First-principles data

DFT-r2SCAN predicts that NiRh₂ in Pmmm has a cell volume (Z = 2) of 77.28 Å³.

DFT-PBEsol predicts that Pb₄Zn₂S₃Se₃ in C2/m has a unit cell volume of 607.3 Å³ and a number of atoms in the cell of 24.